Computed values

BiWO₂ [#13] / r2SCAN (remark: the magnetic order is undecided) / magnetic moment: 0.00 μB/formula unit
TbAuBi [#186] / r2SCAN (remark: 4f moments left out) / magnetic moment: 0.00 μB/formula unit
W₃C₂ [#194] / r2SCAN / magnetic moment: 0.00 μB/formula unit
Mo₃Co [#123] / PBE (remark: another spin order may be lower) / magnetic moment: 2.00 μB/formula unit
SrCo₂Si₂O₇ [#31] / r2SCAN / magnetic moment: 0.00 μB/formula unit
Na2PdF5 [C2/c] / r²SCAN+rVV10 / magnetic moment: 0.00 μB/formula unit
BaTa₂O₃(PO₄)₂ [#167] / HSE06 / magnetic moment: 0.00 μB/formula unit
Cd2FeNi3O8 [R-3m] / PBE+U (remark: another spin order may be lower) / magnetic moment: 7.99 μB/formula unit